## Y3ScGeBiTe2 (Pm)
r²SCAN results
mean interatomic distance between scandium and its 6 nearest neighbouring atoms: 3.000 Å
mean interatomic distance between yttrium and its 6 nearest neighbouring atoms: 3.065 Å